Calculated properties

monoclinic Al$_2$GeS$_4$ in C2/m by r2SCAN shifted to the HSE06 gap → calculated blueshift of the absorption onset from the bandgap 1.21 eV, direct-transition absorption onset at α = 10 × 10⁴ cm⁻¹ 2.39 eV, 589 nm absorption coefficient due to k-conserving transitions 0.25 per μm, maximum theoretical PV efficiency for a 0.5-micrometer-thick absorber (direct absorption only) 6.6 %
monoclinic Cs$_4$CuAuAs$_2$ in C2/m by r2SCAN+rVV10 shifted to the HSE06 gap → calculated blueshift of the absorption onset from the bandgap 0.21 eV, direct-transition absorption onset at α = 10 × 10⁴ cm⁻¹ 2.26 eV, 589 nm absorption coefficient due to k-conserving transitions 8.8 per μm, maximum theoretical PV efficiency for a 0.5-micrometer-thick absorber (direct absorption only) 24.3 %
Tl4TmY3S8 in R-3m by r2SCAN+rVV10 shifted to the HSE06 gap (remark: 4f levels left out) → calculated blueshift of the absorption onset from the bandgap 1.35 eV, direct-transition absorption onset at α = 10 × 10⁴ cm⁻¹ 3.74 eV, 589 nm absorption coefficient due to k-conserving transitions 0.00 per μm, maximum theoretical PV efficiency for a 0.5-micrometer-thick absorber (direct absorption only) 1.2 %
hexagonal WMo$_3$Se$_4$S$_4$ in P$\bar{6}$m2 by r2SCAN shifted to the HSE06 gap with spin–orbit coupling → calculated blueshift of the absorption onset from the bandgap 1.05 eV, direct-transition absorption onset at α = 10 × 10⁴ cm⁻¹ 2.03 eV, 589 nm absorption coefficient due to k-conserving transitions 12 per μm, maximum theoretical PV efficiency for a 0.5-micrometer-thick absorber (direct absorption only) 8.3 %